First-principles data

Task: estimate the r2SCAN + spin-orbit coupling result for Bi2MgPtO6 in P21/c.
Answer: intrinsic thermopower along the most conductive direction at 900 K -569 μV/K, thermoelectric power of the undoped crystal along its second-best conducting axis at 900 K -796 μV/K and zero-doping Seebeck coefficient at 900 K in the third most conductive principal direction -723 μV/K

Q: What does DFT (r2SCAN) give for CuF2 in Cmmm?
A: The hull distance is 93 meV atom⁻¹, the E_coh is 3.62 eV/atom and the density is 4.71 g/cm^3.
When CuF2 (P21/c) is measured, the cohesive energy is 3.55 eV per atom (heats of formation) and the density is 4.85 g/cm³.

Task: estimate the BLYP result for YbFe2Ge2 in I4/mmm (no spin) (remark: doubtful: it includes the strain energy of another functional's geometry).
Answer: ΔE relative to the FM-initialized calculation 98.47 meV per Fe atom

Task: estimate the r2SCAN + spin-orbit coupling result for TlTmS2 in R-3m.
Answer: intrinsic Seebeck coefficient at 900 K 302 μV/K

Task: estimate the DFT (r2SCAN) result for TiCu2Zn3 in P4/mmm.
Answer: net magnetic moment μ 0.00 μB/atom

Task: estimate the DFT (LDA) result for SiTe2 in P63/mmc.
Answer: atomic volume 25.8 A^3/atom

Q: What does DFT (r2SCAN) give for a (110) slab of Au4Al in P213 (Au-terminated, with Au, Au, Au and AuAl beneath)?
A: The mean in-plane tensile surface stress is 0.8 N/m.

Q: What does DFT (r2SCAN) give for HfTaRh6 in P4/mmm?
A: The N(E) within ~0.2 eV of E_F is 0.593 states/eV per atom.

Task: estimate the DFT (r2SCAN) result for a (110) slab of Ag2SbBS4 in Pmn21 (BS-terminated, with S beneath).
Answer: outward displacement of the outermost S atoms relative to the slab centre 0.09 Å and outward displacement of the outermost B atoms relative to the slab centre -0.54 Å

Task: estimate the hybrid DFT (HSE06) result for a Zr-on-Sr antisite in Sr6ZrO8 in Fm-3m (remark: further charges may be stable).
Answer: (2+/+) level relative to the valence band maximum 4.54 eV and (2+/+) level's depth below the conduction band minimum 0.76 eV

Task: estimate the DFT (r2SCAN) result for Ca3Mg2Cu2As4 in P-3m1 (at 300 K).
Answer: frequency at 50% cumulative lattice thermal conductivity 67 cm⁻¹ and frequency at 90% cumulative lattice thermal conductivity 131 cm⁻¹

Task: estimate the DFT (r2SCAN) result for FeAl6 in Cmcm.
Answer: percent change in lattice parameter a per 1% change in volume 0.29, relative change in lattice constant b (%) for a volume expansion of 1% 0.32 and percentage lattice strain Δc/c at 1% volume dilatation 0.39

Task: estimate the DFT (r2SCAN) result for a (111) slab of Cu3CrS4 in P-43m.
Answer: E_surf 0.48 J m-2

Q: What does DFT (PBEsol) give for Rb3MnCl5 in I4/mcm?
A: The formation energy from the elements is -1.71 eV/atom.

Task: estimate the DFT (LDA) result for Mo5Pt3 in Cmmm.
Answer: calculated electronic band gap 0.00 eV

Q: What does r2SCAN+rVV10 give for SrCr4Se8 in R-3m (at 300 K)?
A: The cubic anharmonic force as a percentage of the harmonic force at classical thermal displacements is 20, the four-phonon share of heat-carrying phonon scattering in per cent is 10 and the coherences' conductivity κ_C as a percentage of total lattice thermal conductivity is 6.

Q: What does DD-RSH-CAM give for a N vacancy in C6H4N4O3Zn in P21/c (site 4e at 0.36 0.02 0.89) (remark: further charges may be stable)?
A: The (+/0) level relative to the valence band maximum is 4.42 eV and the (+/0) level's depth below the conduction band minimum is 1.59 eV.

Task: estimate the DFT (r2SCAN) result for LaCuO2 in Pmma.
Answer: lowest zone-centre optic mode frequency (negative when imaginary) -77.78 cm⁻¹

Q: What does hybrid DFT (HSE06) give for Rb3W2Cl9 in P63/mmc?
A: The electronic dielectric constant is 3.11, the n is 1.76, the Δn is 0.150, the sub-bandgap reflectance is 0.076 and the electronic part of the polarisability (α_el) is 37.3 Å³ per formula unit.

Q: What does DFT (r2SCAN) give for Hf2N in Pnnm?
A: The ρλ figure of merit along the worst transport axis is 23.3 ×10⁻¹⁶ Ω m².

Task: estimate the DFT (PBEsol) result for NiRh3Al8 in Pm-3m.
Answer: lowest zone-centre optic mode frequency (negative when imaginary) 127.0 cm⁻¹

Task: estimate the DFT (r2SCAN) result for Ir5Zn2AlB2 in P4/mbm.
Answer: formation energy from the elements -0.41 eV/atom

Q: What does r2SCAN+rVV10 give for PbSO4 in Pnma?
A: The hull distance is 45 meV atom⁻¹, the E_coh is 4.53 eV/atom, the density is 5.88 g/cm^3 and the energy of formation including the spin-orbit interaction is -1.534 eV/atom.
When PbSO4 (Pnma) is measured, the cohesive energy is 2390.4 kJ/mol (standard enthalpy of atomisation at 298 K), the density is 6.3 g/cm³ (anglesite, approximate value) and the formation enthalpy is -919.94 kJ/mol (anglesite, 298 K).

Task: estimate the DFT (PBEsol) result for Ba2SnAs2 in Immm.
Answer: atomic volume 29.7 A^3/atom

Task: estimate the DFT (r2SCAN) result for AuTaS2 in P-6m2.
Answer: ε′(633 nm) 14 and absorptive part ε_2 of the complex permittivity for 633 nm light 15

Q: What does hybrid DFT (HSE06) give for Li2HgAlF8 in Cmmm?
A: The calculated electronic band gap is 1.87 eV.

Q: What does DFT (r2SCAN) give for a (201) slab of Ag16In15AlSe16S16 in C2?
A: The E_surf is 0.40 J m-2.

Q: What does r2SCAN+rVV10 shifted to the HSE06 gap give for C2H5LiS in P21/c?
A: The long-wavelength refractive index is 1.68, the electronic dielectric constant is 2.84, the refractive index at 589 nm is 1.71, the optical anisotropy Δn in the long-wavelength limit is 0.064, the optical birefringence at 589 nm is 0.071 and the Abbe value is 35.

Task: estimate the r2SCAN+rVV10 result for Tl2CaCeS4 in P2/m.
Answer: average QTAIM charge of Tl 0.61 e, average QTAIM charge of Ca 1.51 e, average QTAIM charge of Ce 1.94 e and average QTAIM charge of S -1.17 e

Task: estimate the hybrid DFT (HSE06) result for Cs3Hg2Cl2F5 in I4/mmm.
Answer: calculated electronic band gap 3.03 eV

Task: estimate the DFT (r2SCAN) result for CaHgF6 in R-3.
Answer: m_n* parallel to the (001) plane 4.6 mₑ and m_e*[001] 5.1 mₑ

Q: What does r2SCAN+D3(BJ) give for a two-dimensional crystal of Sn2HfF8?
A: The electron affinity is 1.44 eV.